1. As1 F2 K5 S4 [Amm2]: r2SCAN+rVV10 shifted to the HSE06 gap photon energy at which the direct absorption coefficient reaches 1 μm⁻¹ 3.53 eV, calculated absorption threshold measured from the band-gap energy 0.35 eV, photon energy at which the direct absorption coefficient reaches 10 μm⁻¹ 4.22 eV, direct-transition absorption coefficient α(589 nm) 0.00 per μm, ideal solar conversion efficiency of a 0.5 micron thick PV cell without phonon-assisted absorption 1.3 %
2. Cs3 Ho1 Nb2 O8 [P-3m1]: r2SCAN shifted to the HSE06 gap (remark: 4f levels left out) photon energy at which the direct absorption coefficient reaches 1 μm⁻¹ 6.13 eV, calculated absorption threshold measured from the band-gap energy 0.13 eV, photon energy at which the direct absorption coefficient reaches 10 μm⁻¹ 6.53 eV, direct-transition absorption coefficient α(589 nm) 0.00 per μm, ideal solar conversion efficiency of a 0.5 micron thick PV cell without phonon-assisted absorption 0.0 %
3. Ba1 Br8 Ca3 [R-3m]: r2SCAN+rVV10 shifted to the HSE06 gap photon energy at which the direct absorption coefficient reaches 1 μm⁻¹ 5.90 eV, calculated absorption threshold measured from the band-gap energy 0.41 eV, photon energy at which the direct absorption coefficient reaches 10 μm⁻¹ 6.24 eV, direct-transition absorption coefficient α(589 nm) 0.00 per μm, ideal solar conversion efficiency of a 0.5 micron thick PV cell without phonon-assisted absorption 0.0 %
4. Cl6 Mg1 Rb1 U1 [P-31c]: r2SCAN+U shifted to the HSE06 gap photon energy at which the direct absorption coefficient reaches 1 μm⁻¹ 3.21 eV, calculated absorption threshold measured from the band-gap energy 0.00 eV, photon energy at which the direct absorption coefficient reaches 10 μm⁻¹ 3.53 eV, direct-transition absorption coefficient α(589 nm) 0.00 per μm, ideal solar conversion efficiency of a 0.5 micron thick PV cell without phonon-assisted absorption 2.7 %
5. zirconium oxydifluoride [Pca2_1]: r2SCAN+rVV10 shifted to the HSE06 gap photon energy at which the direct absorption coefficient reaches 1 μm⁻¹ 6.18 eV, calculated absorption threshold measured from the band-gap energy 0.23 eV, photon energy at which the direct absorption coefficient reaches 10 μm⁻¹ 6.64 eV, direct-transition absorption coefficient α(589 nm) 0.00 per μm, ideal solar conversion efficiency of a 0.5 micron thick PV cell without phonon-assisted absorption 0.0 %
6. K6 O9 Se2 [P4_12_12]: r2SCAN shifted to the HSE06 gap photon energy at which the direct absorption coefficient reaches 1 μm⁻¹ 4.60 eV, calculated absorption threshold measured from the band-gap energy 0.85 eV, photon energy at which the direct absorption coefficient reaches 10 μm⁻¹ 6.12 eV, direct-transition absorption coefficient α(589 nm) 0.00 per μm, ideal solar conversion efficiency of a 0.5 micron thick PV cell without phonon-assisted absorption 0.0 %
7. C9H16B10O [P-1]: r2SCAN+rVV10 shifted to the HSE06 gap photon energy at which the direct absorption coefficient reaches 1 μm⁻¹ 4.77 eV, calculated absorption threshold measured from the band-gap energy 0.01 eV, photon energy at which the direct absorption coefficient reaches 10 μm⁻¹ 4.77 eV, direct-transition absorption coefficient α(589 nm) 0.00 per μm, ideal solar conversion efficiency of a 0.5 micron thick PV cell without phonon-assisted absorption 0.0 %
8. Cd2 F9 Pd1 Rb3 [P-3m1]: r2SCAN shifted to the HSE06 gap photon energy at which the direct absorption coefficient reaches 1 μm⁻¹ 3.85 eV, calculated absorption threshold measured from the band-gap energy 0.20 eV, photon energy at which the direct absorption coefficient reaches 10 μm⁻¹ 4.10 eV, direct-transition absorption coefficient α(589 nm) 0.00 per μm, ideal solar conversion efficiency of a 0.5 micron thick PV cell without phonon-assisted absorption 0.2 %